formula & space group & method & result \\
\hline
triclinic Li12ZnFe3(HPO4)4(PO4)4 & P-1 & r²SCAN+U & unit cell volume (Z = 1) 567.0 Å³ \\
monoclinic Al2TeSSe & Cc & WC & unit cell volume (20 atoms) 565.5 Å³ \\
trigonal RbNaHfF6 & P-31c & r2SCAN & unit cell volume 341.5 Å³; number of formula units Z 2 \\
trigonal Si3Ge2Sn & P3m1 & MACE-MPA-0 (machine-learned potential) & unit cell volume 141.4 Å³; number of atoms in the cell 6 \\
1T-hafnium(IV) selenide & P-3m1 & rev-vdW-DF2 & unit cell volume 74.79 Å³; number of formula units Z 1; volume per atom 24.93 Å³ \\
trigonal Sb4TeSe3I4 & P3m1 & rVV10 & unit cell volume 415.8 Å³; number of atoms in the cell 12; volume per atom 34.65 Å³ \\
hexagonal GdRhIn & P-62m & r2SCAN & unit cell volume 193.1 Å³; number of formula units Z 3 \\
rhombohedral FrRb3Au4 & R-3m & r2SCAN & unit cell volume (hexagonal axes, 24 atoms) 867.1 Å³; volume per atom 36.13 Å³ \\
hexagonal zinc silicon nitride & P-6m2 & PBE & unit cell volume 41.37 Å³; number of formula units Z 1; volume per atom 10.34 Å³ \\
Ag2Mg2F7 & Fd-3m & r2SCAN & unit cell volume (Z = 8) 1082 Å³ \\
monoclinic ZrPtS4 & P2/m & PBE+D3(BJ) & unit cell volume (Z = 1) 118.1 Å³ \\
orthorhombic platinum digermanide & Pnnm & PBE & unit cell volume (Z = 2) 109.5 Å³; volume per atom 18.24 Å³ \\
cubic dilithium sulfide & - & r2SCAN & unit cell volume (12 atoms) 184.2 Å³; volume per atom 15.35 Å³ \\
rhombohedral TiTa2Co3 & R-3m & PBE & unit cell volume (hexagonal axes, Z = 3) 245.3 Å³ \\
rhombohedral TaTiCSi & R3m & LDA & unit cell volume (hexagonal axes) 156.3 Å³; number of formula units Z 3 \\
hexagonal CaNbB4 & P6/mmm & r2SCAN & unit cell volume (6 atoms) 62.64 Å³ \\